Simulation summary

formula; symmetry; functional; remark; result
hexagonal La3MgAlSe7; No. 173; r2SCAN+rVV10; -; "heat capacity at 50 K and constant volume 109 J/(mol K); heat capacity at 100 K and constant volume 206 J/(mol K); heat capacity at 200 K and constant volume 266 J/(mol K); heat capacity at 298 K and constant volume 283 J/(mol K); heat capacity at 600 K and constant volume 295 J/(mol K); heat capacity at 1000 K and constant volume 298 J/(mol K)"
tetragonal Sr4ScO5; No. 87; PET-OMat, harmonic, on a structure that the potential relaxed and DFT didn't; -; "MLIP ratio of the top to the bottom of the first phonon gap (1 if gapless) 1.1; zero-point energy from a machine-learned potential 43.3 meV atom⁻¹; vibrational entropy at 298 K by a learned potential 282 J/(mol K)"
orthorhombic BaSrTa2O7; No. 71; r2SCAN; -; "heat capacity at 50 K and constant volume 46 J/(mol K); heat capacity at 100 K and constant volume 108 J/(mol K); heat capacity at 200 K and constant volume 182 J/(mol K); heat capacity at 298 K and constant volume 219 J/(mol K); heat capacity at 600 K and constant volume 256 J/(mol K); heat capacity at 1000 K and constant volume 267 J/(mol K)"
cubic TaFe4Sn; No. 216; r2SCAN; -; "E above hull 21 meV atom⁻¹; E_coh per atom 5.00 eV atom⁻¹; Fermi-level density of states 0.24 per eV per atom; bare electronic specific heat coefficient γ 3.36 mJ/(mol K²); theoretical density 10.36 g/cc; formation enthalpy with spin-orbit coupling -0.020 eV atom⁻¹"
MgNi2O3(O2); Cmcm; r2SCAN; -; "E above hull 232 meV atom⁻¹; E_coh per atom 4.36 eV atom⁻¹; Fermi-level density of states 0.39 per eV per atom; bare electronic specific heat coefficient γ 7.44 mJ/(mol K²); theoretical density 3.61 g/cc"
orthorhombic potassium sulfamate (KNH2SO3); No. 57; r2SCAN; -; "heat capacity at 50 K and constant volume 33.6 J/(mol K); heat capacity at 100 K and constant volume 61.6 J/(mol K); heat capacity at 200 K and constant volume 91.2 J/(mol K); heat capacity at 298 K and constant volume 112.8 J/(mol K); heat capacity at 600 K and constant volume 151.2 J/(mol K); heat capacity at 1000 K and constant volume 172.0 J/(mol K)"
orthorhombic SrScCuTe3; No. 63; PBEsol; -; "lowest ω_opt(Γ) (< 0 if imaginary) 38.71 cm⁻¹; directionally averaged linear coefficient of thermal expansion (CTE) at 300 K 16.98 ×10⁻⁶ K⁻¹; mode-averaged Grüneisen parameter at T = 300 K 1.527; constant-pressure heat capacity (Cp) at 300 K 148.68 J/(mol K); S(298.15 K) 258.54 J/(mol K)"
monoclinic Hf2CuSi2; No. 12; r2SCAN; -; "E above hull 9 meV atom⁻¹; E_coh per atom 5.91 eV atom⁻¹; Fermi-level density of states 0.36 per eV per atom; bare electronic specific heat coefficient γ 4.20 mJ/(mol K²); theoretical density 10.03 g/cc; formation enthalpy with spin-orbit coupling -0.723 eV atom⁻¹"
orthorhombic PtPdCo3; No. 44; PBEsol+DMFT; -; γ_el 98.40 mJ/(mol K²)
trigonal TiTaS2Te2; No. 156; PBEsol+DMFT; -; γ_el 10.218 mJ/(mol K²)
monoclinic AuPu(PO4)2; No. 12; r2SCAN; -; "E above hull 99 meV atom⁻¹; E_coh per atom 5.23 eV atom⁻¹; Fermi-level density of states 0.15 per eV per atom; bare electronic specific heat coefficient γ 4.3 mJ/(mol K²); theoretical density 5.04 g/cc; formation enthalpy with spin-orbit coupling -2.232 eV atom⁻¹"
LaSc2Pd4Al; R-3m; r2SCAN; -; "E above hull 56 meV atom⁻¹; E_coh per atom 4.86 eV atom⁻¹; Fermi-level density of states 0.61 per eV per atom; bare electronic specific heat coefficient γ 11.52 mJ/(mol K²); theoretical density 7.29 g/cc"
tetragonal WPd3Pt12; No. 123; r2SCAN; -; "E above hull 26 meV atom⁻¹; E_coh per atom 5.64 eV atom⁻¹; Fermi-level density of states 1.27 per eV per atom; bare electronic specific heat coefficient γ 48.0 mJ/(mol K²); theoretical density 19.44 g/cc; formation enthalpy with spin-orbit coupling -0.102 eV atom⁻¹"
triclinic BaTiBO4F; No. 1; a learned potential, harmonic, at constant volume, without any electrons' part, on a structure that the potential relaxed and DFT didn't; -; MLIP harmonic C_V(298 K) 139.2 J/(mol K)
CoPt3; Pm-3m; r2SCAN; -; "heat capacity at 50 K and constant volume 36.0 J/(mol K); heat capacity at 100 K and constant volume 72.4 J/(mol K); heat capacity at 200 K and constant volume 91.6 J/(mol K); heat capacity at 298 K and constant volume 96.0 J/(mol K); heat capacity at 600 K and constant volume 98.8 J/(mol K); heat capacity at 1000 K and constant volume 99.6 J/(mol K)"
amorphous Co80Ta20; -; r2SCAN; a learned potential made the glass; "S_vib at T = 300 K 3.86 k_B per atom; zero point energy E_ZP 33.6 meV atom⁻¹"